Simulation summary

copper aluminum disulfide [P4₂/m]
functional: r2SCAN+D4
unit-cell volume (Z = 2): 180.4 Å³

PdNi6 [R-3m]
functional: PBEsol
unit-cell volume (hexagonal axes): 233.5 Å³
number of formula units Z: 3

Ti₂PbBaO₆ [Pmm2]
functional: PBEsol
volume of the unit cell (10 atoms): 126.5 Å³
volume per atom: 12.65 Å³

YTi2Co2 [I4/mmm]
functional: r2SCAN
volume of the conventional unit cell: 167.4 Å³
number of atoms in the cell: 10

PuUBr₆ [P6̄]
functional: r2SCAN+rVV10
cell volume V: 238.0 Å³
number of formula units Z: 1

Ni₅O₈ [F4̄3m]
functional: r2SCAN
remark: doubtful
unit cell volume: 511.9 Å³
number of atoms in the cell: 52
volume per atom: 9.844 Å³

CaSrCsO₆Br [R3]
functional: SevenNet-l3i5 (machine-learned potential)
volume of the unit cell (hexagonal axes): 508.1 Å³
number of formula units Z: 3

Te₂BiAsCl₂ [Cm]
functional: rVV10
volume of the unit cell (24 atoms): 738.0 Å³

ZrInCsF₆ [C2]
functional: BEEF-vdW
volume of the unit cell: 446.4 Å³
number of formula units Z: 2
volume per atom: 24.80 Å³

LiAgS [Cmcm]
functional: PET-MAD-S 1.6 (machine-learned potential)
remark: doubtful: it relaxed to a cell whose proportions differ from the given one's by over 8%
volume of the conventional unit cell: 229.7 Å³
number of atoms in the cell: 12

lithium iodide [P3̄m1]
functional: vdW-DF3-opt1
volume of the conventional unit cell (4 atoms): 125.4 Å³
volume per atom: 31.35 Å³

chalcopyrite SnBeAs₂
functional: vdW-DF2
unit cell volume (Z = 4): 392.2 Å³